DFT results

BEEF-vdW predicts that PdIn₂ (Fm3̄m) has a volume of 23 Å³/atom.
r2SCAN gives Sc₆TeO₁₂ (R3̄) an isochoric specific heat at 298 K of 0.596 J/(g K).
HSE06 gives the point defect Cd_V in rutile vanadium dioxide (P4₂/mnm) (1 of 8 replaced) (remark: doubtful: the average over energy may be far from the value at the Fermi level itself, and can even change the other way) a density of states within about 0.4 eV of the Fermi level of 0.043 states/eV per atom.
r2SCAN gives CuNpF₆ (I4/m) an electron density of states mass of 5.2 m_e, an effective density of conduction states at 300 K of 2.9e+20 per cm³, a distance to the next conduction band of its spin of 1.11 eV, a distance to the conduction bottom of the other spin of 0.00 eV, a hole density of states mass of 25 m_e and an effective density of valence states at 300 K of 3.1e+21 per cm³.
PBEsol predicts that La3O4Br (P4/mmm) has a lowest optical phonon at the zone centre (negative if imaginary) of 28.55 cm⁻¹, a mean electronic relative permittivity of 4.528, a long-wavelength refractive index (mean over directions) of 2.128 and a birefringence (extraordinary less ordinary index) of -0.167.
HSE06 predicts that the point defect Na_Ga in monoclinic gallium oxide (atomic position 4i: 0.34, 0, 0.19) has a zero phonon line (electron capture at charge -1) of 2.74 eV, a relaxation energy (electron capture at charge -1) of 1.23 eV, a mean phonon energy (electron capture at charge -1) of 53 meV, a lower bound on the Huang Rhys factor (electron capture at charge -1) of 23.1, a classical barrier to nonradiative capture (electron capture at charge -1) of 0.46 eV and an emission peak if radiative (electron capture at charge -1) of 1.51 eV.
r²SCAN+rVV10 predicts that C₁₃H₁₅FN₂O₂ (C2/c) has a mean electron effective mass of 5.20 m_e.
r2SCAN predicts that Sr2Ru2O7 (Fd-3m) has a volume of 13 Å³/atom.
r²SCAN+U+rVV10 predicts that NH4Ti(C2O4)2·2H2O (P6422) has an electron density of states mass of 9.1 m_e, an effective density of conduction states at 300 K of 6.9e+20 per cm³, a distance to the next conduction band of its spin of 0.00 eV, a hole mass of 33 m_e, a hole density of states mass of 14 m_e and an effective density of valence states at 300 K of 1.4e+21 per cm³.
r²SCAN+rVV10 predicts that TaRu (110) grown on RbLaO₂ (101̄4) has a shortest distance across of 1.92 Å and an interface dipole of 4.09 eV.
r²SCAN + SOC predicts that holes in B₂CS (I4̄2d) has a highest power factor over relaxation time (with a coefficient of at least 100 microvolt per K, 600 K) of 27 ×10¹⁰ W/(m K² s).
r²SCAN+rVV10 gives the (011̄1) face of HgTe (mercury telluride) (P3̄m1) (remark: perhaps lowered by a distortion) a surface energy of 0.2 J/m2.